First-principles data

Na6S4Zn (space group P63mc, No. 186) by r²SCAN => E_hull 0.0 meV per atom, cohesive energy of the solid 3.04 eV per atom, theoretical density 2.34 g/cm3